{"formula": "Sn4S7Se", "sg": "P3m1", "xc": "rev-vdW-DF2", "unit-cell volume [Å³]": 281.2, "number of formula units Z": 1}
{"formula": "WTiN2", "sg": "P3m1, #156", "xc": "PET-OMat-S (machine-learned potential)", "unit-cell volume [Å³]": 80.41, "number of formula units Z": 2}
{"formula": "ordered Mg0.2Zn0.8O", "sg": "Imm2, #44", "xc": "r²SCAN", "unit-cell volume (20 atoms) [Å³]": 235.9, "volume per atom [Å³]": 11.80}
{"formula": "ZnGa", "sg": "R-3m", "xc": "PET-OMat-S (machine-learned potential)", "unit-cell volume (hexagonal axes) [Å³]": 103.3, "number of formula units Z": 3}
{"formula": "ZnSiF6 (zinc hexafluorosilicate)", "sg": "R-3, #148", "xc": "HSE03", "unit-cell volume (hexagonal axes, 24 atoms) [Å³]": 282.8, "volume per atom [Å³]": 11.78}
{"formula": "CsUO3Br", "sg": "P21/m, #11", "xc": "PBEsol", "unit-cell volume [Å³]": 282.5, "number of formula units Z": 2}
{"formula": "antiperovskite Mg3NAs", "xc": "PBEsol", "unit-cell volume [Å³]": 74.33, "number of formula units Z": 1}
{"formula": "KI", "sg": "Pm-3m", "xc": "r²SCAN", "unit-cell volume [Å³]": 79.15, "number of atoms in the cell": 2, "volume per atom [Å³]": 39.58}
{"formula": "BiIrO4", "sg": "P21/c, #14", "xc": "r²SCAN", "unit-cell volume [Å³]": 303.6, "number of atoms in the cell": 24}
{"formula": "Mg3V2O5", "sg": "Immm, #71", "xc": "r2SCAN+U", "unit-cell volume [Å³]": 192.4, "number of formula units Z": 2, "volume per atom [Å³]": 9.620}
{"formula": "Ti2Pt2SnGe", "sg": "Pm, #6", "xc": "r²SCAN", "unit-cell volume [Å³]": 447.6, "number of formula units Z": 4}
{"formula": "Cu3VSe4 (copper vanadium selenide)", "sg": "Pmn21, #31", "xc": "MACE-MPA-0 (machine-learned potential)", "unit-cell volume (Z = 2) [Å³]": 350.8}
{"formula": "CePd2In6Sn", "sg": "I4/mmm, #139", "xc": "r2SCAN+rVV10", "unit-cell volume [Å³]": 461.4, "number of atoms in the cell": 20}
{"formula": "Mn2Ru5Co", "sg": "P3m1", "xc": "PBEsol", "unit-cell volume [Å³]": 98.27, "number of formula units Z": 1, "volume per atom [Å³]": 12.28}
{"formula": "HgGeF6", "sg": "R-3, #148", "xc": "PET-MAD-S 1.6 (machine-learned potential)", "unit-cell volume (hexagonal axes, 24 atoms) [Å³]": 321.6}
{"formula": "Al2GaBAs4", "sg": "Pmm2, #25", "xc": "PBEsol", "unit-cell volume [Å³]": 163.2, "number of atoms in the cell": 8, "volume per atom [Å³]": 20.40}
{"formula": "BSi2As", "sg": "I-42d, #122", "xc": "PET-MAD-S 1.6 (machine-learned potential)", "unit-cell volume (Z = 4) [Å³]": 259.7}
{"formula": "C14H8N2Se3", "sg": "Pca21, #29", "xc": "HSE06+D3", "unit-cell volume (108 atoms) [Å³]": 1353, "volume per atom [Å³]": 12.53}
{"formula": "ordered W0.25Mo0.75N", "sg": "Cmm2, #35", "xc": "OFR2", "unit-cell volume (16 atoms) [Å³]": 161.3}
{"formula": "Sc3Ni2Cd", "sg": "P4/mmm, #123", "xc": "BLYP", "unit-cell volume (Z = 1) [Å³]": 110.3}
{"formula": "ordered Sn0.25Ge0.75", "sg": "Pmn21, #31", "xc": "GFN1-xTB (tight binding)", "unit-cell volume [Å³]": 208.3, "number of atoms in the cell": 8}
{"formula": "MoAg", "sg": "Cmmm, #65", "xc": "PBE", "unit-cell volume [Å³]": 65.76, "number of formula units Z": 2, "volume per atom [Å³]": 16.44}
{"formula": "Ga3CrO6", "sg": "I-4m2, #119", "xc": "r2SCAN+U", "unit-cell volume (Z = 8) [Å³]": 840.8}
{"formula": "La4Ni4Fe3RuAl8", "sg": "I-42m, #121", "xc": "SevenNet-l3i5 (machine-learned potential)", "unit-cell volume (40 atoms) [Å³]": 703.1}
{"formula": "Ti4WGe3", "sg": "I4/mcm, #140", "xc": "PBEsol", "unit-cell volume (Z = 4) [Å³]": 492.4}
{"formula": "Heusler Au2ZrIn", "sg": "Fm-3m", "xc": "r²SCAN", "unit-cell volume (16 atoms) [Å³]": 310.2}
{"formula": "Xe (xenon)", "sg": "P63/mmc, #194", "xc": "r2SCAN+rVV10", "unit-cell volume (2 atoms) [Å³]": 114.6}
{"formula": "ordered Ta0.75Nb0.25Cr2", "sg": "P-4m2, #115", "xc": "PET-OMat-S (machine-learned potential)", "unit-cell volume (12 atoms) [Å³]": 166.6}
{"formula": "ZnSnAsSb", "sg": "R3m, #160", "xc": "optB88-vdW", "unit-cell volume (hexagonal axes) [Å³]": 350.2, "number of formula units Z": 3}
{"formula": "Sc2YAlN4", "sg": "Cm, #8", "xc": "PET-OMat-S (machine-learned potential)", "unit-cell volume [Å³]": 573.7, "number of atoms in the cell": 48}
{"formula": "ScPd2Cd", "sg": "Fm-3m, #225", "xc": "PET-MAD-S 1.6 (machine-learned potential)", "unit-cell volume (16 atoms) [Å³]": 276.6}
{"formula": "TiW2Ga3", "sg": "Cmmm, #65", "xc": "r2SCAN+D3(BJ)", "unit-cell volume [Å³]": 180.4, "number of formula units Z": 2}